Formula, Space group, Case, Functional, Remark, Result, experimental value
GaBAsSb, Pmm2, -, DFT (LDA), -, minimum optical phonon frequency ω_min at the Γ point (imaginary modes negative) 73.25 cm-1, -
orthorhombic InPO₄(001) with a hexagonal MoP(10-11) overlayer, -, -, r2SCAN+rVV10, -, shortest film–substrate distance 2.01 Å, -
M'-type TaDyO₄, -, -, DFT (PBEsol), not the ground state, minimum atomic pair distance r_min 1.873 Å, -
magnesium platinum palladium antimonide MgPt₄PdSb, "P4/mmm, tetragonal", -, SCAN, -, calculated band-gap energy 0.0 eV, -
Nb2NiTe5, Cmcm, -, r2SCAN+rVV10, -, nearest-neighbour bond length d(Ni–Te) 2.49 Å; nearest-neighbour bond length d(Nb–Te) 2.74 Å, -
crystalline Y on amorphous ZrO2 with 7 O/nm² between them, -, -, DFT (r2SCAN), a learned potential made the glass; this method failed its lab check, "effective gate work function φ_m,eff 3.294 eV", -
BaTlBi intermetallic, "P3m1, trigonal", -, r2SCAN+rVV10, -, calculated band-gap energy 0.7 eV, -
Ba2IrCuN, P4/mmm, -, r2SCAN+rVV10, -, real part of the dielectric function at 633 nm -0.72; ε_2 at 633 nm 12, -
barium platinum sulfide BaPt₂S₃, "P4₁2₁2, tetragonal", -, DFT (r2SCAN), -, shear modulus G 13.0 GPa; Young's modulus E 36.7 GPa; Poisson coefficient 0.41; theoretical density 7.20 g/cc; K 70.0 GPa; universal anisotropic index 2.6, -
cesium lithium chromium fluoride Cs₂LiCrF₆, "P-3m1, trigonal", -, AM05, "doubtful: differences from other cells or methods may come from unequal k-meshes, smearings or other settings", maximum site-projected spin moment 2.344 Bohr magnetons, -
CrBiGeO₅, "Pbam, orthorhombic", -, r2SCAN+U+rVV10, -, "calculated smallest direct band-gap energy E_g,dir 1.72 eV", -
RbYZnSe3, Cmcm, -, r2SCAN+rVV10, -, ΔE_f -1.6 eV/atom, -
Sc₄MgPdZn₂ intermetallic, "R-3m, rhombohedral", -, DFT (r2SCAN), -, reflectivity at 450 nm 47 %; reflectivity at 550 nm 52 %; reflectivity at 633 nm 51 %; reflectivity at 650 nm 51 %, -
KAmNb4O12, Amm2, -, DFT (r2SCAN), -, energy above the convex hull 77 meV atom⁻¹; cohesive energy per atom 6.39 eV/atom; theoretical density 5.76 g/cc; formation energy per atom including spin-orbit coupling -2.894 eV/atom, -
NiTeSe, "Pmn2₁, orthorhombic", -, DFT (LDA), -, density of states N(E) averaged over approximately E_F ± 0.2 eV 0.533 states/eV per atom, -
V3O5, P-1, -, r2SCAN+U, -, "calculated smallest direct band-gap energy E_g,dir 0.59 eV", "V3O5 (semiconducting low-temperature phase, P2/c): optical gap 0.62 eV (single crystal, 296 K, direct-transition plot, approximate, reflectance)"
strontium palladium copper silicide SrPdCuSi₂, "I-4m2, tetragonal", -, DFT (r2SCAN), -, ΔE_f -0.6 eV/atom, -
magnesium scandium gallium oxide MgScGaO₄, "Imma, orthorhombic", Mg-on-Sc antisite, r2SCAN with HSE06 band edges, further charges may be stable, emission FWHM at 300 K for electron capture in charge state 0 0.70 eV, -
"Ge₀.₄₆₈₇₅Si₀.₅₃₁₂₅/Ge heterojunction, (110) orientation, at the in-plane lattice constant of Si₀.₂₅Ge₀.₇₅", -, -, HSE06 with spin–orbit coupling, -, barrier height for electrons going from Ge0.46875Si0.53125 to Ge 0.137 eV; barrier height for holes going from Ge0.46875Si0.53125 to Ge -0.446 eV; calculated E_g(Ge0.46875Si0.53125) 0.955 eV; calculated E_g(Ge) 0.646 eV, -
BiCa₄Se₂I, "I4/mmm, tetragonal", -, DFT (LDA), -, minimum optical phonon frequency ω_min at the Γ point (imaginary modes negative) 60.18 cm-1, -
VLiSiS₃, "P-31m, trigonal", -, r2SCAN+rVV10, -, theoretical density 2.92 g/cc; energy relative to competing phases -19 meV atom⁻¹; cohesive energy per atom 4.60 eV/atom, -
ZnBa₃ON₂, "P4/mmm, tetragonal", "C atom occupying an O lattice site, in the growth that favours it most", r2SCAN with HSE06 band edges, further charges may be stable, formation energy in the 0 charge state with the Fermi level at the valence band maximum 4.50 eV; formation energy in the -1 charge state with the Fermi level at the valence band maximum 5.09 eV; formation energy in the -2 charge state with the Fermi level at the valence band maximum 6.40 eV, -
4H-SiC, -, complex formed by H in an interstitial position and O in an interstitial position, hybrid DFT (HSE06), shallow levels aren't counted, maximum stable charge 1 e; lowest stable charge state -1 e, -
cesium calcium tin bromide Cs₂CaSnBr₆, "Fm-3m, cubic", -, hybrid DFT (HSE06), -, calculated band-gap energy 3.9 eV, -